Within EAM (force field), 4H-Ag in P63/mmc (started as P63/mmc) is found to have an energy relative to fcc of 0.17 meV/atom.

Pb in Im-3m, cubic was studied in WC (remark: doubtful: it includes the strain energy of another functional's geometry), where its energy relative to fcc equals 46.37 meV/atom.